Computed values

C12H8Br2AuN4 [P-1], at 5 GPa by MS-PBEl (remark: doubtful: the average over energy may be far from the value at the Fermi level itself, and can even change the other way) => DOS within ~0.4 eV of E$_{F}$ 0.104 states/eV per atom
stannite-type Cu$_{2}$CdGeTe$_{4}$, cadmium monovacancy, growth conditions giving the lowest defect formation energy by r2SCAN+rVV10 with HSE06 band edges (remark: further charges may be stable) => defect formation energy of the 0 charge state for E$_{F}$ at the valence band edge 1.18 eV, defect formation energy of the -1 charge state for E$_{F}$ at the valence band edge 1.22 eV, defect formation energy of the -2 charge state for E$_{F}$ at the valence band edge 1.37 eV
AgCrF$_{4}$ [P2$_{1}$/c] by r2SCAN+U => average QTAIM charge of Ag 0.82 e, average QTAIM charge of Cr 2.08 e, average QTAIM charge of F -0.72 e
Pd$_{6}$SnSb$_{2}$ [P$\bar{6}$2m] by r2SCAN => interband part of Im ε(ω) at a photon energy of 3 eV 9.5, interband part of Im ε(ω) at a photon energy of 5 eV 6.7
NiPd [R$\bar{3}$m] by r2SCAN => total magnetic moment per atom 0.58 Bohr magnetons per atom
ordered ZnGe$_{0.5}$Si$_{0.5}$N$_{2}$ [P2$_{1}$], germanium monovacancy, in equilibrium with the host's decomposition products by r2SCAN with HSE06 band edges => defect formation energy of the +2 charge state for E$_{F}$ at the valence band edge 3.96 eV, defect formation energy of the +1 charge state for E$_{F}$ at the valence band edge 5.26 eV, defect formation energy of the 0 charge state for E$_{F}$ at the valence band edge 7.17 eV, defect formation energy of the -1 charge state for E$_{F}$ at the valence band edge 9.73 eV, defect formation energy of the -2 charge state for E$_{F}$ at the valence band edge 12.61 eV, defect formation energy of the -3 charge state for E$_{F}$ at the valence band edge 15.85 eV
Fdd2 Au2O3(110) on P-4m2 HgCdTe2(100) [zincblende (110)] by r2SCAN+rVV10 with HSE06 band edges => valence-band edge of Au$_{2}$O$_{3}$ above that of HgCdTe$_{2}$ -0.71 eV, conduction-band edge of Au$_{2}$O$_{3}$ above that of HgCdTe$_{2}$ 1.35 eV
Mn2Al [I4/mmm] by r2SCAN => unscreened plasma energy of the conduction electrons 4.06 eV, lowest unscreened intraband plasma energy over electric-field directions 2.81 eV, energy of the lowest plasmon mode 16.34 eV, percentage of solar radiation absorbed by an opaque slab 45 %, visible light transmission (VLT) through a 10 nm film 24 %, spectral width of the hyperbolic regime 0.00 eV
SrBiCuOSe$_{2}$ [P2$_{1}$/m] by HSE06 with spin–orbit coupling => electrical conductivity per relaxation time σ/τ of the undoped material in its most conductive direction at 900 K 0.0066 ×10¹⁸ per Ω m s
Cs2Ac2IrO7 [R-3c] by r2SCAN => 5d orbital population per Ir atom (occupied states) 6.0, centroid of the occupied Ir 5d PDOS (E$_{VBM}$ = 0) -4.79 eV, 2p orbital population per O atom (occupied states) 4.8, centroid of the occupied O 2p PDOS (E$_{VBM}$ = 0) -2.16 eV
Hf2ZrPd2 [P4/mbm] by r2SCAN => plasma energy ħω_p 2.52 eV, root mean square (RMS) electron velocity on the Fermi surface 2.54 ×10⁵ m/s, resistivity–mean free path product (ρλ) 21.7 ×10⁻¹⁶ Ω m², ω$_{p}$,min 2.28 eV, maximum plasma frequency 2.95 eV, ρλ product along the best axis 16.4 ×10⁻¹⁶ Ω m²
KCuO2 [Cmcm] by r2SCAN with spin–orbit coupling (remark: The undoped crystal's own electrons and holes change the coefficient by 10 μV/K or more up to 10¹⁸ per cm³ at 900 K, and the second set's often at heavier doping and lower temperature too. Those values hang on the gap, and on giving electrons and holes the same relaxation time. r2SCAN usually makes a gap too narrow. HSE06 gives these bands a gap of 2.97 eV) => intrinsic a-axis conductivity normalised by the relaxation time τ at 600 K 1.4e-05 ×10¹⁸ per Ω m s, intrinsic a-axis conductivity normalised by the relaxation time τ at 900 K 0.0011 ×10¹⁸ per Ω m s, intrinsic σ/τ along b at 600 K 2.7e-05 ×10¹⁸ per Ω m s, intrinsic σ/τ along b at 900 K 0.0020 ×10¹⁸ per Ω m s, intrinsic c-axis conductivity normalised by the relaxation time τ at 600 K 0.00026 ×10¹⁸ per Ω m s, intrinsic c-axis conductivity normalised by the relaxation time τ at 900 K 0.028 ×10¹⁸ per Ω m s